Calculated properties

[r²SCAN] rhombohedral Ra3(AsO4)2 (No. 166): cell volume V (hexagonal axes, Z = 3) = 659.9 Å³
[GGA-PBEsol] orthorhombic LiO3 (No. 44): unit-cell volume = 74.65 Å³, number of atoms in the cell = 8, volume per atom = 9.331 Å³
[HISS] orthorhombic MgScMoO4 (No. 74): unit cell volume (Z = 4) = 320.8 Å³, volume per atom = 11.46 Å³
[r²SCAN] monoclinic Zr8Co2Zn (No. 12): unit-cell volume (Z = 2) = 442.2 Å³
[r²SCAN] tetragonal Ba2PtAu3Ga4 (No. 115): unit cell volume (Z = 1) = 223.6 Å³
[PET-OMat-S (machine-learned potential)] trigonal LiInP (No. 164): unit cell volume (6 atoms) = 128.2 Å³
[r²SCAN] monoclinic TlZrS2F (No. 11): unit cell volume (Z = 2) = 239.8 Å³
[r²SCAN] tetragonal MgHfZrIn (No. 129): conventional cell volume (Z = 2) = 176.0 Å³
[r²SCAN] Ruddlesden-Popper Ba2ZrO4 (I4/mmm): unit-cell volume = 237.2 Å³, number of atoms in the cell = 14
[GGA-PBEsol] zincblende ZnO: conventional cell volume = 94.77 Å³, number of atoms in the cell = 8
[GGA-PBEsol] rhombohedral Na2TlPBr6 (No. 148): cell volume V (hexagonal axes, 30 atoms) = 962.8 Å³, volume per atom = 32.09 Å³
[r²SCAN] rhombohedral V14N15 (No. 166): volume of the conventional unit cell (hexagonal axes, 87 atoms) = 738.6 Å³
[MACE-MPA-0 (machine-learned potential)] hexagonal SnMoN2Br2 (No. 187): unit cell volume (Z = 1) = 134.6 Å³
[r²SCAN] tetragonal GaB4As4Sb (No. 82): cell volume (20 atoms) = 322.1 Å³
[PET-MAD-S 1.6+D3(BJ) (machine-learned potential)] tetragonal Ca2PbSnF8 (No. 99): volume of the unit cell (Z = 1) = 180.0 Å³
[GGA-PBEsol] orthorhombic Ca2Cu2Ga (No. 71): unit cell volume = 199.8 Å³, number of atoms in the cell = 10